| Compound | Symmetry | Theory | Remark | Magnetic moment [μB/formula unit] |
|---|---|---|---|---|
| GeSiHI | P3m1, no. 156 | r2SCAN+rVV10 | - | 0.00 |
| ZrMnZn3Cu | R3m | HSE06 | another spin order may be lower | 2.06 |
| TaFeNiGa | I-4m2 | optB86b-vdW | another spin order may be lower | 1.44 |
| MnAuCsTe$_2$ | Cmme, no. 67 | r2SCANh | not the ground state | 5.0 |
| SnMnKCl$_5$ | C2/c, no. 15 | r2SCAN+U+rVV10 | - | 0.00 |
| ErSi | Cmcm, no. 63 | r²SCAN | 4f moments left out | 0.00 |
| SnInScS$_3$ | P2$_1$/m, no. 11 | r2SCAN+rVV10 | - | 0.00 |
| Sm2Tc3Si4 | P-1 | r²SCAN | 4f moments left out | 0.00 |
| Ta$_2$EuO$_6$ | P$\bar{3}$1m, no. 162 | r²SCAN | - | 7.00 |
| CoCaSi | Pnma, no. 62 | r²SCAN | - | 0.00 |
| CuCo | R$\bar{3}$m, no. 166 | LDA | other calculations of this phase find no net moment | 1.38 |
| NiCs$_2$O$_2$ | I4/mmm, no. 139 | LDA | other calculations of this phase find no net moment | 2.0 |
| CoIrMn$_2$Ge$_2$ | P$\bar{6}$m2, no. 187 | LDA | another spin order may be lower | 5.44 |
| V6O13 | C2 | HSE06 | - | 0.00 |
| RhNi5Cu4 | P4/mmm | r²SCAN | another spin order may be lower | 3.08 |
| Heusler MnPd2Sb | Fm-3m | rSCAN | - | 4.49 |
| Mg5InTe6 | R-3m | r²SCAN | - | 0.00 |
| Ba8CoFe3S16 | Pm | r2SCAN+rVV10 | the magnetic order is undecided | 0.00 |
| RaGdCuO$_5$B | P4bm, no. 100 | r²SCAN | - | 0.00 |
| Rh$_3$ZrY$_4$ | I4/mcm, no. 140 | r²SCAN | - | 0.52 |
| CoFeB | I4$_1$/amd, no. 141 | r²SCAN | - | 3.88 |
| NbCu$_{16}$P$_{15}$N$_{32}$ | I$\bar{4}$, no. 82 | HSE06 | - | 0.00 |
| HfRe2N6 | Pbcn | r2SCAN+rVV10 | - | 0.00 |
| Al$_2$Co$_4$NbTa | P4/mmm, no. 123 | LDA | another spin order may be lower | 3.44 |
| CoCuCs$_3$O$_4$ | Cmcm, no. 63 | r²SCAN | another spin order may be lower | 3.01 |
| AlReSi | Cmcm, no. 63 | LDA | - | 0.00 |
| PbNi$_2$Sc$_2$ | P4/mbm, no. 127 | r²SCAN | - | 0.00 |
| RuCaSi | P4/nmm, no. 129 | r2SCAN+rVV10 | - | 0.00 |
| V2O3(OH) | Pm | r2SCAN+U | - | 3.00 |
| Mg3GePo4 | Pm-3m | r²SCAN | - | 0.00 |
| AgCu$_5$Ti$_4$ | Cmmm, no. 65 | PBEsol | another spin order may be lower | 1.71 |
| S$_{24}$AsI$_3$ | R3m, no. 160 | r2SCAN+D4 | - | 0.00 |